barium aluminum borate difluoride (BaAl(BO₃)F₂) (P-62c), silicon replacing boron / r2SCAN with HSE06 band edges (remark: further charges may be stable) / zero-phonon line for hole capture in charge state -1: 5.81 eV / E_rel (h⁺ capture at q = -1): 1.65 eV / ⟨ħω⟩ (h⁺ capture, initial q = -1): 71 meV / lower limit of the Huang-Rhys parameter for hole capture at q = -1: 23.3 / classical barrier height E_b for nonradiative h⁺ capture at q = -1: 2.63 eV / luminescence peak if a centre of charge -1 captures a hole radiatively: 4.16 eV
zinc carbodiimide (ZnCN₂) (R-3m), (11-20) plane strained biaxially by -1.6% / r²SCAN / strain energy: 5.144 meV per atom / direction-averaged in-plane stress σ_ip (positive for tension): -4.888 GPa
sodium tetrachlorogallate (NaGaCl₄) (P2₁2₁2₁) / r2SCAN+rVV10 / V_zz at the Na nucleus: -0.47 ×10²¹ V/m² / EFG asymmetry parameter η at the Na site: 0.14 / absolute value of the nuclear quadrupole coupling constant of sodium: 1.17 MHz / highest Na NQR frequency: 0.587 MHz / V_zz at the Ga nucleus: 1.25 ×10²¹ V/m² / EFG asymmetry parameter η at the Ga site: 0.49
In₇Te₁₀ (R32), under 6 GPa / HSE / computed band gap E_g: 1.52 eV
GaCu₄Zr (F-43m) / DFT-LDA (remark: doubtful: it includes the strain energy of another functional's geometry) / formation energy: -0.16 eV atom⁻¹
CeOBr₂ (P2₁/m) / r2SCAN+rVV10 / energy above the hull (EAH): 0.0 meV per atom / cohesive energy per atom: 5.07 eV atom⁻¹ / density: 5.31 g cm⁻³
LaKCs₂F₆ (P2₁/c) / r²SCAN / computed smallest direct gap: 7.15 eV
Cr₂InTl₃Se₆ (C2/m) / r2SCAN+rVV10 / Tl-6s N(E_F) per eV per Tl atom: 0.014 / Tl-6p N(E_F) per eV per Tl atom: 0.036 / In-5s N(E_F) per eV per In atom: 0.017 / In-5p N(E_F) per eV per In atom: 0.001 / Cr-3d N(E_F) per eV per Cr atom: 0.074 / Se-4p N(E_F) per eV per Se atom: 0.036
PbS₂O₈ (C2/m) / DD-PBE0 / computed smallest valence-to-conduction band gap at the same k-point: 3.197 eV / median optical excitation energy: 11.22 eV
In₅Pd₂La (Immm) / r²SCAN / energy width ΔE of the hyperbolic window: 0.00 eV / ⟨ε_2^inter⟩ (800–2500 nm): 36
CdHg₄SeTe₄ (R3m) / N12 / lowest ω_opt(Γ) (< 0 if imaginary): 17.38 cm^-1
AlIr₂Nb (Fm-3m) / vdW-DF-C09 / atomic volume: 15.2 Å³ per atom
Co₂Mg₃La₄ (P2/m) / r2SCAN, from the optical spectrum / ħω_p (Drude): 2.05 eV
AlGaInP₃ (Cc) / GGA-PBEsol / incompressibility: 79 GPa
Y₂SrSi₃O₁₀ (P-1), n-type carriers / r2SCAN + spin-orbit coupling / Seebeck coefficient at 900 K and a carrier concentration of 1e+18 cm⁻³: -547 μV/K / Seebeck coefficient at 900 K and a carrier concentration of 1e+19 cm⁻³: -350 μV/K / Seebeck coefficient at 900 K and a carrier concentration of 1e+20 cm⁻³: -164 μV/K / Seebeck coefficient at 900 K and a carrier concentration of 1e+21 cm⁻³: -27 μV/K
Nb₃Se₅Cl₇ (P2₁/m) / r2SCAN+rVV10 / computed smallest direct gap: 1.29 eV [measured: band gap = 1.49 eV (monoclinic, 300 K)]